Within HSE, CaPd₃Ti₄O₁₂ (space group Im3̄, No. 204) is found to have a net moment per formula unit of 0.00 μB.

Ti₄P₃ (space group I4̄3d, No. 220) was studied in r²SCAN, where its net magnetic moment equals 0.00 μB per formula unit.

YBe₂Ge₂ (space group I4/mmm, No. 139) was studied in r²SCAN, where its total spin moment per formula unit equals 0.00 μB.

Ba₃YTc₂O₉ (space group P6₃/mmc, No. 194) was studied in r²SCAN, where its net magnetic moment equals 0.00 μB/formula unit.

Within r²SCAN, Cs₂CeF₆ (space group Fm3̄m, No. 225) is found to have a net moment of 0.00 μB per formula unit.

Within GGA-PBE, NdLaAl₂Si₂ (space group Imm2, No. 44) (remark: another spin order may be lower) is found to have a net moment of 3.54 μB/formula unit.

Cd₄ZnS₅ (space group R3m, No. 160) was studied in HSE, where its total magnetic moment equals 0.00 μB/formula unit.

Within r²SCAN, LiLaMgIn (space group F4̄3m, No. 216) is found to have a net moment of 0.00 μB/formula unit.

Within r2SCAN+U, CaFe2O(BO3)2 (space group R32) is found to have a total spin moment of 0.00 μB/formula unit.

Ba₃Zr₂O₇ (space group I4/mmm, No. 139) was studied in r²SCAN, where its magnetic moment equals 0.00 μB per formula unit.

manganese telluride (space group P6₃/mmc, No. 194) was studied in HSE03, where its total magnetic moment equals 0.00 μB per formula unit.

YNiPb₃ (space group I4/mmm, No. 139) was studied in r²SCAN, where its magnetic moment equals 0.00 μB per formula unit.